TlAg4F7 (P-1) was studied in r²SCAN, where its average QTAIM charge of Tl equals 1.94 e, its average QTAIM charge of Ag equals 0.76 e and its average QTAIM charge of F equals -0.71 e. Within r²SCAN, ordered Hf0.25Zr0.75 (Imm2) is found to have an average QTAIM charge of Hf of -0.53 e. Within r²SCAN, AgRhSe2 (R-3m) is found to have an average QTAIM charge of Ag of 0.24 e, an average QTAIM charge of Rh of 0.38 e and an average QTAIM charge of Se of -0.31 e. Zr2MnFe3 (P6_3/mmc) was studied in r²SCAN, where its average QTAIM charge of Zr equals 1.28 e, its average QTAIM charge of Mn equals -0.41 e and its average QTAIM charge of Fe equals -0.71 e. Within r²SCAN, CaAu2Ge (Cmcm) is found to have an average QTAIM charge of Ca of 1.44 e, an average QTAIM charge of Au of -0.74 e and an average QTAIM charge of Ge of 0.05 e. Ca2LaCu9 (R-3m) was studied in r²SCAN, where its average QTAIM charge of Ca equals 1.30 e, its average QTAIM charge of La equals 1.44 e and its average QTAIM charge of Cu equals -0.45 e. Within r²SCAN+rVV10, SeS (P1) is found to have an average QTAIM charge of Se of 0.16 e and an average QTAIM charge of S of -0.16 e. UTe2I2 (C2/m) was studied in r²SCAN+rVV10, where its average QTAIM charge of U equals 1.82 e, its average QTAIM charge of Te equals -0.36 e and its average QTAIM charge of I equals -0.55 e. Within r²SCAN+rVV10, PaHBr2 (R3m) is found to have an average QTAIM charge of Pa of 1.92 e, an average QTAIM charge of H of -0.62 e and an average QTAIM charge of Br of -0.65 e. Within r²SCAN, SrMn5P3 (Cmcm) is found to have an average QTAIM charge of Sr of 1.41 e, an average QTAIM charge of Mn of 0.56 e and an average QTAIM charge of P of -1.40 e. Within r²SCAN, Ca2Au3In (Fmmm) is found to have an average QTAIM charge of Ca of 1.43 e, an average QTAIM charge of Au of -0.96 e and an average QTAIM charge of In of 0.01 e. Within r²SCAN, TiMnIrSi (F-43m) is found to have an average QTAIM charge of Ti of 1.44 e, an average QTAIM charge of Mn of 0.00 e, an average QTAIM charge of Ir of -1.81 e and an average QTAIM charge of Si of 0.37 e. BaMg2Ag2Ga2 (R-3m) was studied in r²SCAN, where its average QTAIM charge of Ba equals 1.24 e, its average QTAIM charge of Mg equals 1.49 e, its average QTAIM charge of Ag equals -1.10 e and its average QTAIM charge of Ga equals -1.01 e. C7H9N (P4_3) was studied in r²SCAN+rVV10, where its average QTAIM charge of C equals 0.01 e, its average QTAIM charge of H equals 0.12 e and its average QTAIM charge of N equals -1.15 e. BaSnO2 (P21/c) was studied in r²SCAN, where its average QTAIM charge of Ba equals 1.55 e, its average QTAIM charge of Sn equals 1.24 e and its average QTAIM charge of O equals -1.39 e. Sr4Pt (Pm-3m) was studied in r²SCAN, where its average QTAIM charge of Sr equals 0.63 e and its average QTAIM charge of Pt equals -2.52 e. Within r²SCAN+rVV10, SrBr2 (P4/n) is found to have an average QTAIM charge of Sr of 1.61 e and an average QTAIM charge of Br of -0.80 e. K2Ag2Au (Immm) was studied in r²SCAN, where its average QTAIM charge of K equals 0.73 e, its average QTAIM charge of Ag equals -0.35 e and its average QTAIM charge of Au equals -0.77 e. Ni6Pd2Pt (P4_2/mnm) was studied in r²SCAN, where its average QTAIM charge of Ni equals 0.19 e, its average QTAIM charge of Pd equals -0.28 e and its average QTAIM charge of Pt equals -0.56 e. Sc5CoNi2In2 (P4/mbm) was studied in r²SCAN, where its average QTAIM charge of Sc equals 1.39 e, its average QTAIM charge of Co equals -2.06 e, its average QTAIM charge of Ni equals -1.58 e and its average QTAIM charge of In equals -0.86 e. TbFe2Zn20 (Fd-3m) was studied in r²SCAN, where its average QTAIM charge of Tb equals 1.38 e, its average QTAIM charge of Fe equals -0.17 e and its average QTAIM charge of Zn equals -0.05 e. Within r²SCAN, MnPd4PtAs (P4/mmm) is found to have an average QTAIM charge of Mn of 1.04 e, an average QTAIM charge of Pd of -0.15 e, an average QTAIM charge of Pt of -0.64 e and an average QTAIM charge of As of 0.20 e. Sr4SbS2 (Cmcm) was studied in r²SCAN+rVV10, where its average QTAIM charge of Sr equals 1.39 e, its average QTAIM charge of Sb equals -2.06 e and its average QTAIM charge of S equals -1.57 e. Within r²SCAN, V5Mn4Ir (P4/mmm) is found to have an average QTAIM charge of V of 0.72 e, an average QTAIM charge of Mn of -0.55 e and an average QTAIM charge of Ir of -1.42 e. Within r²SCAN, Ni2MnAl (Fm-3m) is found to have an average QTAIM charge of Ni of -1.17 e, an average QTAIM charge of Mn of 0.58 e and an average QTAIM charge of Al of 1.76 e. Within r²SCAN, W2Rh9Pt (P4/mmm) is found to have an average QTAIM charge of W of 1.15 e, an average QTAIM charge of Rh of -0.21 e and an average QTAIM charge of Pt of -0.39 e. Y5BiP4 (R-3m) was studied in r²SCAN, where its average QTAIM charge of Y equals 1.82 e, its average QTAIM charge of Bi equals -1.47 e and its average QTAIM charge of P equals -1.90 e. Within r²SCAN, ScTi2Ga2 (P4/mbm) is found to have an average QTAIM charge of Sc of 1.31 e, an average QTAIM charge of Ti of 0.90 e and an average QTAIM charge of Ga of -1.55 e. Sc3RhPt2Ga3 (P-62m) was studied in r²SCAN, where its average QTAIM charge of Sc equals 1.63 e, its average QTAIM charge of Rh equals -1.21 e, its average QTAIM charge of Pt equals -1.82 e and its average QTAIM charge of Ga equals -0.02 e. Within r²SCAN, Ca4MgF10 (I4/m) is found to have an average QTAIM charge of Ca of 1.69 e, an average QTAIM charge of Mg of 1.82 e and an average QTAIM charge of F of -0.86 e. Within r²SCAN, Li2(BH4)(NH2) (R-3) is found to have an average QTAIM charge of Li of 0.89 e, an average QTAIM charge of B of 1.78 e, an average QTAIM charge of N of -1.53 e and an average QTAIM charge of H of -0.34 e. TlAsTe2 (R3m) was studied in r²SCAN+rVV10, where its average QTAIM charge of Tl equals 0.41 e, its average QTAIM charge of As equals 0.27 e and its average QTAIM charge of Te equals -0.34 e.